Simulation summary

According to DFT (r2SCAN), L10 NiCu (No. 123) has a cell volume of 21.78 Å³ and a number of atoms in the cell of 2. At the DFT (r2SCAN) level, rhombohedral Rb$_3$OCl (No. 167) shows a cell volume (hexagonal axes, 30 atoms) of 941.4 Å³ and a volume per atom of 31.38 Å³. According to DFT (LDA), hexagonal Mn-Co compound MnCo (No. 187) has a cell volume of 19.50 Å³ and a number of atoms in the cell of 2. According to hybrid DFT (HSE06), tetragonal Mg$_2$LiAlTe$_4$ (magnesium lithium aluminum telluride) (No. 121) has a cell volume (Z = 2) of 510.2 Å³ and a volume per atom of 31.89 Å³. According to hybrid DFT (HSE06), orthorhombic Ba$_2$SnS$_4$ (barium tin sulfide) (No. 40) has a cell volume of 861.7 Å³, a number of formula units Z of 4 and a volume per atom of 30.77 Å³. According to r2SCAN+rVV10, tetragonal LiTiCl$_4$ (lithium titanium chloride) (No. 119) has a cell volume (Z = 2) of 257.6 Å³. According to DFT (PBEsol), tetragonal Hf-Pb compound Hf$_2$Pb (No. 140) has a cell volume of 270.2 Å³ and a number of formula units Z of 4. According to DFT (PBEsol), hexagonal CsSr$_2$AsI$_2$ (No. 187) has a cell volume of 237.2 Å³ and a number of formula units Z of 1. According to revPBE, orthorhombic Pd-Bi compound PdBi$_2$ (No. 58) has a cell volume (6 atoms) of 167.6 Å³. At the MACE-MPA-0 (machine-learned potential) level, orthorhombic ordered Zn$_{0.5}$Cd$_{0.5}$S$_{0.25}$Se$_{0.25}$Te$_{0.5}$ (No. 42) shows a cell volume of 921.9 Å³ and a number of atoms in the cell of 32. According to DFT (PBE), cubic ZnWO$_4$ (zinc tungsten oxide) (No. 216) has a cell volume of 633.5 Å³ and a number of atoms in the cell of 24. According to MACE-MPA-0 (machine-learned potential), trigonal Y-Pt-Pd-Al compound Y$_2$Pt$_3$PdAl$_2$ (No. 156) has a cell volume (Z = 1) of 153.5 Å³. According to PET-OMat-S (machine-learned potential), monoclinic ordered Cs$_{0.5}$Rb$_{0.5}$TlHgS$_2$ (No. 3) has a cell volume (10 atoms) of 388.5 Å³ and a volume per atom of 38.85 Å³. According to PET-OMat-S (machine-learned potential), CuAsTe2 (P-4m2) has a cell volume (Z = 1) of 115.4 Å³. According to DFT (r2SCAN), trigonal SrZnGaSi$_5$As$_2$ (No. 156) has a cell volume of 437.0 Å³ and a number of formula units Z of 2. At the hybrid DFT (HSE06) level, orthorhombic Zr$_2$N (zirconium nitride) (No. 58) shows a cell volume (6 atoms) of 95.56 Å³ and a volume per atom of 15.93 Å³. At the EAM (force field) level, orthorhombic Fe-Pd-Cu-Pt compound Fe$_2$Pd$_4$CuPt (No. 65) shows a cell volume of 217.3 Å³ and a number of atoms in the cell of 16. At the DFT (LDA) level, Na3InCo2O6 (C2/m) shows a cell volume (Z = 2) of 238.8 Å³. According to DFT (PBEsol), tetragonal WVSi$_2$ (tungsten vanadium silicide) (No. 99) has a cell volume (4 atoms) of 52.98 Å³ and a volume per atom of 13.24 Å³. According to DFT (r2SCAN), rhombohedral Mg$_7$S$_2$Se$_3$Te$_2$ (No. 160) has a cell volume (hexagonal axes, 42 atoms) of 1141 Å³. According to PET-OMAD-S (machine-learned potential), cubic In$_2$Ge (indium germanide) (No. 225) has a cell volume of 311.3 Å³ and a number of formula units Z of 4. At the GFN1-xTB (tight binding) level, orthorhombic GaB$_5$As$_6$ (No. 25) shows a cell volume (Z = 1) of 175.1 Å³. According to DFT (r2SCAN), tetragonal La-Rh-Au-Sn compound La$_2$Rh$_3$AuSn$_4$ (No. 115) has a cell volume (Z = 1) of 224.6 Å³. According to PET-OMAD-S (machine-learned potential), Sc3Y2N5 (I4/mmm) has a cell volume (Z = 2) of 250.0 Å³.